Simulation summary

crystal  symmetry  system  functional  remark  result
PdAu15  P-6m2  -  r2SCAN  -  rms displacement along one axis at 298 K (Pd) 0.099 Å; rms displacement along one axis at 298 K (Au) 0.102 Å
Sc2InO  Cmcm  -  r2SCAN  -  elastic constant (C11) 162 GPa; elastic constant (C12) 35.8 GPa; elastic constant (C13) 131 GPa; elastic constant (C22) 164 GPa; elastic constant (C23) 48.6 GPa; elastic constant (C33) 151 GPa
Sc3HfN4  Cmmm  -  PBEsol  -  formation energy -2.11 eV/atom
Ag4ZnF7  C2/m  -  r2SCAN  -  states at the Fermi level per eV per atom of its element (Ag 4d) 0.80; states at the Fermi level per eV per atom of its element (Zn 3d) 0.020; states at the Fermi level per eV per atom of its element (F 2p) 0.21
C13H10BrN3O3  P-1  -  r2SCAN+rVV10  -  mean electron effective mass 6.30 m_e
amorphous Al2O3  -  interstitial Cl, mean over sites  HSE06  this method failed its lab check; a learned potential made the glass  transition level above valence band (+1/0) 1.91 eV; transition level below conduction band (+1/0) 3.55 eV; transition level above valence band (0/-1) 1.26 eV; transition level below conduction band (0/-1) 4.21 eV; transition level above valence band (+1/-1) 1.58 eV; transition level below conduction band (+1/-1) 3.88 eV
SmNi2Ge2  I4/mmm  spin-orbit: if heavy  r2SCAN with the coupling to phonons  -  Sommerfeld coefficient γ in r2SCAN, with any correction for spin-orbit coupling 9.87 mJ/(mol K²)
TlErCdCl6  P-31c  -  r2SCAN+rVV10  -  distance to the next valence band 0.33 eV
La3RhIn3Pb2  P-62m  -  r2SCAN  -  colour CIELAB (L*) 75; colour CIELAB (a*) 2; colour CIELAB (b*) -3; colour CIELAB (C*) 4
KSc2W6Si6N18  C2/m  -  r2SCAN  -  formation energy -1.13 eV/atom
Rb2TaBr4F2  C2/m  -  r2SCAN+rVV10  -  energy above hull 16 meV/atom; cohesive energy 4.11 eV/atom; density 4.57 g/cm³; formation energy with spin-orbit coupling -2.138 eV/atom
Ba4HgFe3(SO4)8  P-3  -  r2SCAN+U  the magnetic order is undecided  largest atomic moment 3.49 μB; magnetisation 0.07 T; lead of parallel spins over the best other order 0.0 meV per magnetic atom
I-Cu2WS4  -  -  r2SCAN  -  density 4.69 g/cm³; energy above competing phases 7 meV/atom; cohesive energy 4.48 eV/atom
U4CoGa12  Im-3m  -  r2SCAN  -  highest phonon frequency 233 cm-1; mean phonon frequency 139 cm-1; Debye temperature of the mean phonon frequency 268 K; widest phonon gap 31 cm-1; zero point energy 25.9 meV/atom; isochoric specific heat at 298 K 0.220 J/(g K)
cristobalite SiO2  P41212  O 1s level  HSE06  -  binding energy from the valence band top 528.10 eV
ordered Si0.2Ge0.8  R3m  -  OFR2  doubtful: it includes the strain energy of another functional's geometry  formation energy 0.01 eV/atom